First-principles data

| crystal | symmetry | functional | result |
|---|---|---|---|
| Ag4 O3 | No. 12 | DFT (r2SCAN) | cell volume (Z = 4) 450.5 Å³ |
| indium nitride | No. 186 | DFT (r2SCAN) | cell volume 187.3 Å³; number of formula units Z 6 |
| Al2 Be1 Ge1 O6 | No. 33 | DFT (r2SCAN) | cell volume 341.2 Å³; number of formula units Z 4 |
| CrS | I4/m | HSE06+D3 | cell volume (Z = 8) 293.8 Å³ |
| α-silicon nitride | No. 159 | DFT-LDA | cell volume (28 atoms) 290.8 Å³ |
| Na2 O5 Sn2 | No. 12 | DFT (r2SCAN) | cell volume (18 atoms) 290.5 Å³ |
| Ni1 O4 Pd1 | No. 14 | r²SCAN+rVV10 | cell volume 112.6 Å³; number of atoms in the cell 12 |
| Cu1 Mg30 O32 Zn1 | No. 47 | r²SCAN+U | cell volume 595.8 Å³; number of atoms in the cell 64 |
| Nb1 Ru6 Si5 | No. 65 | PET-OMat-S (machine-learned potential) | cell volume (24 atoms) 319.1 Å³; volume per atom 13.30 Å³ |
| Ge1 Pb2 Sn1 | No. 25 | rev-vdW-DF2 | cell volume 288.9 Å³; number of formula units Z 2; volume per atom 36.11 Å³ |
| Li6NO5I | F-43m | vdW-DF2 | cell volume 593.5 Å³; number of atoms in the cell 52; volume per atom 11.41 Å³ |
| InAl2GaP3Sb | Ima2 | DFT (PBEsol) | cell volume 753.1 Å³; number of formula units Z 4 |
| Ga3 In1 Te4 | No. 156 | PET-MAD-S 1.6+D3(BJ) (machine-learned potential) | cell volume 503.0 Å³; number of atoms in the cell 16; volume per atom 31.44 Å³ |
| Cu1 Ga1 Hg2 Te4 | No. 121 | DFT-LDA | cell volume (16 atoms) 479.9 Å³ |
| Cd1 Te5 Zn4 | No. 82 | DFT (r2SCAN) | cell volume 595.6 Å³; number of atoms in the cell 20; volume per atom 29.78 Å³ |
| 2H-SnS2 | P-3m1 | DFT-LDA | cell volume (Z = 1) 65.44 Å³ |
| Al1 Ga1 N2 | No. 115 | DFT (PBEsol) | cell volume 87.33 Å³; number of atoms in the cell 8 |
| δ-MoN | P63mc | r²SCAN0 | cell volume (16 atoms) 158.6 Å³ |
| Ir2 Pd1 Si2 | No. 127 | SevenNet-0 (machine-learned potential) | cell volume (Z = 2) 140.7 Å³ |
| Ta1 Ti2 | No. 139 | DFT (PBE) | cell volume (Z = 2) 105.4 Å³ |
| In2PbC | P63/mmc | BEEF-vdW | cell volume (Z = 2) 178.9 Å³; volume per atom 22.36 Å³ |
| Ag2 Cu2 K3 O8 | No. 2 | DFT (r2SCAN) | cell volume (Z = 1) 237.0 Å³ |
| In1 O2 Sb1 | No. 166 | DFT (r2SCAN) | cell volume (hexagonal axes, Z = 3) 191.5 Å³ |
| Se2 Sr3 Te1 | No. 164 | DFT (r2SCAN) | cell volume 198.2 Å³; number of formula units Z 1 |
| cubic sodium bismuthide | - | DFT (r2SCAN) | cell volume 439.7 Å³; number of atoms in the cell 16 |
| yttrium tantalate | No. 4 | DFT (PBEsol) | cell volume 140.7 Å³; number of formula units Z 2 |
| Co1 Ga1 Zr1 | No. 189 | DFT (r2SCAN) | cell volume 139.3 Å³; number of formula units Z 3; volume per atom 15.48 Å³ |
| TaSn2S5Se | Cm | r²SCAN+rVV10 | cell volume 421.9 Å³; number of atoms in the cell 18 |
| Hf1 Si1 Ta1 | No. 46 | PET-MAD-S 1.6 (machine-learned potential) | cell volume (12 atoms) 205.3 Å³ |
| As1 Ba2 Bi1 O6 | No. 225 | DFT-LDA | cell volume (40 atoms) 568.9 Å³ |
| N1 Pt1 V3 | No. 221 | DFT (PBEsol) | cell volume (5 atoms) 58.85 Å³ |
| Li1 N4 Na3 Nb1 Sc1 | No. 6 | PET-OMat-S (machine-learned potential) | cell volume (Z = 1) 162.5 Å³; volume per atom 16.25 Å³ |